Computed values

Calculations on valence-band holes in Ba3ZnO4 (No. 167) with HSE06 with spin–orbit coupling yield a peak τ-scaled power factor σS²/τ at 300 K of 19 ×10¹⁰ W/(m K² s), a peak τ-scaled power factor σS²/τ at 600 K of 36 ×10¹⁰ W/(m K² s) and a peak τ-scaled power factor σS²/τ at 900 K of 46 ×10¹⁰ W/(m K² s). With HSE06 with spin–orbit coupling, we obtain for valence-band holes in KNaSO4 (No. 164) (remark: The holes are so heavy that they may hop rather than move in bands, which the calculation assumes) a peak τ-scaled power factor σS²/τ at 300 K of 21 ×10¹⁰ W/(m K² s), a peak τ-scaled power factor σS²/τ at 600 K of 23 ×10¹⁰ W/(m K² s) and a peak τ-scaled power factor σS²/τ at 900 K of 22 ×10¹⁰ W/(m K² s). Calculations on conduction-band electrons in Y2Si(PO4)2(P2O7) (No. 18) with r²SCAN with spin–orbit coupling yield a peak τ-scaled power factor σS²/τ at 300 K of 3.1 ×10¹⁰ W/(m K² s), a peak τ-scaled power factor σS²/τ at 600 K of 8.2 ×10¹⁰ W/(m K² s) and a peak τ-scaled power factor σS²/τ at 900 K of 14 ×10¹⁰ W/(m K² s). With HSE06 with spin–orbit coupling, we obtain for holes in MgTa2O6 (P321) a peak τ-scaled power factor σS²/τ at 300 K of 26 ×10¹⁰ W/(m K² s), a peak τ-scaled power factor σS²/τ at 600 K of 29 ×10¹⁰ W/(m K² s) and a peak τ-scaled power factor σS²/τ at 900 K of 26 ×10¹⁰ W/(m K² s). With HSE06 with spin–orbit coupling, we obtain for conduction-band electrons in 2H delafossite YCuO2 a peak τ-scaled power factor σS²/τ at 300 K of 12 ×10¹⁰ W/(m K² s), a peak τ-scaled power factor σS²/τ at 600 K of 35 ×10¹⁰ W/(m K² s) and a peak τ-scaled power factor σS²/τ at 900 K of 59 ×10¹⁰ W/(m K² s). With r²SCAN with spin–orbit coupling, we obtain for electrons in InSnF3 (Cm) a peak τ-scaled power factor σS²/τ at 300 K of 20 ×10¹⁰ W/(m K² s), a peak τ-scaled power factor σS²/τ at 600 K of 51 ×10¹⁰ W/(m K² s) and a peak τ-scaled power factor σS²/τ at 900 K of 80 ×10¹⁰ W/(m K² s). Calculations on conduction-band electrons in Hf3SiO8 (No. 215) with HSE06 with spin–orbit coupling yield a peak τ-scaled power factor σS²/τ at 300 K of 11 ×10¹⁰ W/(m K² s), a peak τ-scaled power factor σS²/τ at 600 K of 27 ×10¹⁰ W/(m K² s) and a peak τ-scaled power factor σS²/τ at 900 K of 36 ×10¹⁰ W/(m K² s). Calculations on conduction-band electrons in Ba2SrBN3 (No. 123) with r²SCAN with spin–orbit coupling (remark: The undoped crystal's own electrons and holes change the coefficient by 10 μV/K or more up to 10¹⁸ per cm³ at 900 K, and the second set's often at heavier doping and lower temperature too. Those values hang on the gap, and on giving electrons and holes the same relaxation time. r2SCAN usually makes a gap too narrow) yield a peak τ-scaled power factor σS²/τ at 300 K of 8.9 ×10¹⁰ W/(m K² s), a peak τ-scaled power factor σS²/τ at 600 K of 28 ×10¹⁰ W/(m K² s) and a peak τ-scaled power factor σS²/τ at 900 K of 54 ×10¹⁰ W/(m K² s). With HSE06 with spin–orbit coupling, we obtain for valence-band holes in NaGaGe2O6 (No. 15) a peak τ-scaled power factor σS²/τ at 300 K of 12 ×10¹⁰ W/(m K² s), a peak τ-scaled power factor σS²/τ at 600 K of 20 ×10¹⁰ W/(m K² s) and a peak τ-scaled power factor σS²/τ at 900 K of 21 ×10¹⁰ W/(m K² s). Calculations on conduction-band electrons in HfS2 (No. 166) with r²SCAN with spin–orbit coupling (remark: The undoped crystal's own electrons and holes change the coefficient by 10 μV/K or more up to 10¹⁸ per cm³ at 900 K, and the second set's often at heavier doping and lower temperature too. Those values hang on the gap, and on giving electrons and holes the same relaxation time. r2SCAN usually makes a gap too narrow. HSE06 gives these bands a gap of 1.80 eV) yield a peak τ-scaled power factor σS²/τ at 300 K of 18 ×10¹⁰ W/(m K² s), a peak τ-scaled power factor σS²/τ at 600 K of 45 ×10¹⁰ W/(m K² s) and a peak τ-scaled power factor σS²/τ at 900 K of 84 ×10¹⁰ W/(m K² s). With r²SCAN with spin–orbit coupling, we obtain for conduction-band electrons in Ba2BiO4 (No. 1) (remark: The undoped crystal's own electrons and holes change the coefficient by 10 μV/K or more up to 10¹⁸ per cm³ at 300 K, up to 10¹⁹ at 600 K and up to 10²⁰ at 900 K, and the second set's often at heavier doping and lower temperature too. Those values hang on the gap, and on giving electrons and holes the same relaxation time. r2SCAN usually makes a gap too narrow. HSE06 gives these bands a gap of 0.59 eV) a peak τ-scaled power factor σS²/τ at 300 K of 15 ×10¹⁰ W/(m K² s), a peak τ-scaled power factor σS²/τ at 600 K of 33 ×10¹⁰ W/(m K² s) and a peak τ-scaled power factor σS²/τ at 900 K of 46 ×10¹⁰ W/(m K² s). With r²SCAN with spin–orbit coupling, we obtain for holes in Pt2Sc2O7 (Fd-3m) a peak τ-scaled power factor σS²/τ at 300 K of 19 ×10¹⁰ W/(m K² s), a peak τ-scaled power factor σS²/τ at 600 K of 25 ×10¹⁰ W/(m K² s) and a peak τ-scaled power factor σS²/τ at 900 K of 25 ×10¹⁰ W/(m K² s). With r²SCAN with spin–orbit coupling, we obtain for conduction-band electrons in BaAsSe2 (No. 5) a peak τ-scaled power factor σS²/τ at 300 K of 6.8 ×10¹⁰ W/(m K² s), a peak τ-scaled power factor σS²/τ at 600 K of 19 ×10¹⁰ W/(m K² s) and a peak τ-scaled power factor σS²/τ at 900 K of 31 ×10¹⁰ W/(m K² s). With r²SCAN with spin–orbit coupling, we obtain for valence-band holes in SrLaI4 (No. 15) (remark: The undoped crystal's own electrons and holes change the coefficient by 10 μV/K or more up to 10²⁰ per cm³ at 300 K, up to 10²⁰ at 600 K and up to 10²⁰ at 900 K, and the second set's often at heavier doping and lower temperature too. Those values hang on the overlap, and on giving electrons and holes the same relaxation time. r2SCAN can close a real gap) a peak τ-scaled power factor σS²/τ at 600 K of 2.7 ×10¹⁰ W/(m K² s) and a peak τ-scaled power factor σS²/τ at 900 K of 1.7 ×10¹⁰ W/(m K² s). With r²SCAN with spin–orbit coupling, we obtain for valence-band holes in BaSrLaBiO6 (No. 2) a peak τ-scaled power factor σS²/τ at 300 K of 11 ×10¹⁰ W/(m K² s), a peak τ-scaled power factor σS²/τ at 600 K of 19 ×10¹⁰ W/(m K² s) and a peak τ-scaled power factor σS²/τ at 900 K of 23 ×10¹⁰ W/(m K² s). With r²SCAN with spin–orbit coupling, we obtain for valence-band holes in Ba3InRhO6 (No. 167) a peak τ-scaled power factor σS²/τ at 300 K of 14 ×10¹⁰ W/(m K² s), a peak τ-scaled power factor σS²/τ at 600 K of 16 ×10¹⁰ W/(m K² s) and a peak τ-scaled power factor σS²/τ at 900 K of 16 ×10¹⁰ W/(m K² s). Calculations on valence-band holes in Ag2SiSe3 (No. 36) with r²SCAN with spin–orbit coupling (remark: The undoped crystal's own electrons and holes change the coefficient by 10 μV/K or more up to 10¹⁸ per cm³ at 900 K, and the second set's often at heavier doping and lower temperature too. Those values hang on the gap, and on giving electrons and holes the same relaxation time. r2SCAN usually makes a gap too narrow. HSE06 gives these bands a gap of 1.47 eV) yield a peak τ-scaled power factor σS²/τ at 300 K of 5.9 ×10¹⁰ W/(m K² s), a peak τ-scaled power factor σS²/τ at 600 K of 17 ×10¹⁰ W/(m K² s) and a peak τ-scaled power factor σS²/τ at 900 K of 30 ×10¹⁰ W/(m K² s). Calculations on valence-band holes in monoclinic SiP2O7 (No. 14) with r²SCAN with spin–orbit coupling (remark: The holes are so heavy that they may hop rather than move in bands, which the calculation assumes) yield a peak τ-scaled power factor σS²/τ at 300 K of 6.7 ×10¹⁰ W/(m K² s), a peak τ-scaled power factor σS²/τ at 600 K of 6.1 ×10¹⁰ W/(m K² s) and a peak τ-scaled power factor σS²/τ at 900 K of 5.6 ×10¹⁰ W/(m K² s). Calculations on electrons in Cu2HgGeTe3S (Cm) with HSE06 with spin–orbit coupling yield a peak τ-scaled power factor σS²/τ at 300 K of 2.4 ×10¹⁰ W/(m K² s), a peak τ-scaled power factor σS²/τ at 600 K of 8.8 ×10¹⁰ W/(m K² s) and a peak τ-scaled power factor σS²/τ at 900 K of 18 ×10¹⁰ W/(m K² s). Calculations on conduction-band electrons in HgBr2 (No. 164) with r²SCAN with spin–orbit coupling yield a peak τ-scaled power factor σS²/τ at 300 K of 2.1 ×10¹⁰ W/(m K² s), a peak τ-scaled power factor σS²/τ at 600 K of 14 ×10¹⁰ W/(m K² s) and a peak τ-scaled power factor σS²/τ at 900 K of 35 ×10¹⁰ W/(m K² s). With r²SCAN with spin–orbit coupling, we obtain for conduction-band electrons in double perovskite Ba2MgMoO6 a peak τ-scaled power factor σS²/τ at 300 K of 16 ×10¹⁰ W/(m K² s), a peak τ-scaled power factor σS²/τ at 600 K of 39 ×10¹⁰ W/(m K² s) and a peak τ-scaled power factor σS²/τ at 900 K of 51 ×10¹⁰ W/(m K² s). With HSE06 with spin–orbit coupling, we obtain for conduction-band electrons in Ba3V2Se8 (No. 166) a peak τ-scaled power factor σS²/τ at 300 K of 13 ×10¹⁰ W/(m K² s), a peak τ-scaled power factor σS²/τ at 600 K of 15 ×10¹⁰ W/(m K² s) and a peak τ-scaled power factor σS²/τ at 900 K of 15 ×10¹⁰ W/(m K² s). With r²SCAN with spin–orbit coupling, we obtain for valence-band holes in O-form P2O5 (remark: The holes are so heavy that they may hop rather than move in bands, which the calculation assumes) a peak τ-scaled power factor σS²/τ at 300 K of 9.0 ×10¹⁰ W/(m K² s), a peak τ-scaled power factor σS²/τ at 600 K of 10 ×10¹⁰ W/(m K² s) and a peak τ-scaled power factor σS²/τ at 900 K of 10 ×10¹⁰ W/(m K² s). Calculations on valence-band holes in Li2PtH6 (No. 225) with r²SCAN with spin–orbit coupling yield a peak τ-scaled power factor σS²/τ at 300 K of 59 ×10¹⁰ W/(m K² s), a peak τ-scaled power factor σS²/τ at 600 K of 100 ×10¹⁰ W/(m K² s) and a peak τ-scaled power factor σS²/τ at 900 K of 130 ×10¹⁰ W/(m K² s). Calculations on valence-band holes in CaPO3F·2H2O (No. 2) with r²SCAN with spin–orbit coupling (remark: The holes are so heavy that they may hop rather than move in bands, which the calculation assumes) yield a peak τ-scaled power factor σS²/τ at 300 K of 8.2 ×10¹⁰ W/(m K² s), a peak τ-scaled power factor σS²/τ at 600 K of 8.1 ×10¹⁰ W/(m K² s) and a peak τ-scaled power factor σS²/τ at 900 K of 7.8 ×10¹⁰ W/(m K² s). With HSE06 with spin–orbit coupling, we obtain for valence-band holes in chalcopyrite CaGeN2 a peak τ-scaled power factor σS²/τ at 300 K of 4.6 ×10¹⁰ W/(m K² s), a peak τ-scaled power factor σS²/τ at 600 K of 16 ×10¹⁰ W/(m K² s) and a peak τ-scaled power factor σS²/τ at 900 K of 33 ×10¹⁰ W/(m K² s). With HSE06 with spin–orbit coupling, we obtain for conduction-band electrons in MgHg2CdTe4 (No. 121) a peak thermoelectric power factor per relaxation time at 600 K for a thermopower magnitude of 100 μV/K or more of 3.0 ×10¹⁰ W/(m K² s) and a peak thermoelectric power factor per relaxation time at 900 K for a thermopower magnitude of 100 μV/K or more of 5.8 ×10¹⁰ W/(m K² s). With r²SCAN with spin–orbit coupling, we obtain for valence-band holes in Sm4N2S3 (No. 12) a peak τ-scaled power factor σS²/τ at 300 K of 7.1 ×10¹⁰ W/(m K² s), a peak τ-scaled power factor σS²/τ at 600 K of 17 ×10¹⁰ W/(m K² s) and a peak τ-scaled power factor σS²/τ at 900 K of 27 ×10¹⁰ W/(m K² s). Calculations on conduction-band electrons in TlSbP2S6 (No. 4) with HSE06 with spin–orbit coupling yield a peak τ-scaled power factor σS²/τ at 300 K of 6.8 ×10¹⁰ W/(m K² s), a peak τ-scaled power factor σS²/τ at 600 K of 15 ×10¹⁰ W/(m K² s) and a peak τ-scaled power factor σS²/τ at 900 K of 18 ×10¹⁰ W/(m K² s). Calculations on conduction-band electrons in BaZn3ScGaO7 (No. 186) with HSE06 with spin–orbit coupling yield a peak τ-scaled power factor σS²/τ at 300 K of 2.5 ×10¹⁰ W/(m K² s), a peak τ-scaled power factor σS²/τ at 600 K of 6.6 ×10¹⁰ W/(m K² s) and a peak τ-scaled power factor σS²/τ at 900 K of 12 ×10¹⁰ W/(m K² s). Calculations on valence-band holes in AgCNH2S2 (No. 122) with HSE06 with spin–orbit coupling yield a peak τ-scaled power factor σS²/τ at 300 K of 18 ×10¹⁰ W/(m K² s), a peak τ-scaled power factor σS²/τ at 600 K of 29 ×10¹⁰ W/(m K² s) and a peak τ-scaled power factor σS²/τ at 900 K of 31 ×10¹⁰ W/(m K² s). Calculations on conduction-band electrons in Zr2TiPd4Sb4 (No. 121) with r²SCAN with spin–orbit coupling (remark: The undoped crystal's own electrons and holes change the coefficient by 10 μV/K or more up to 10¹⁸ per cm³ at 600 K and up to 10¹⁹ at 900 K, and the second set's often at heavier doping and lower temperature too. Those values hang on the gap, and on giving electrons and holes the same relaxation time. HSE06 gives these bands a gap of 0.79 eV) yield a peak τ-scaled power factor σS²/τ at 300 K of 16 ×10¹⁰ W/(m K² s), a peak τ-scaled power factor σS²/τ at 600 K of 42 ×10¹⁰ W/(m K² s) and a peak τ-scaled power factor σS²/τ at 900 K of 62 ×10¹⁰ W/(m K² s).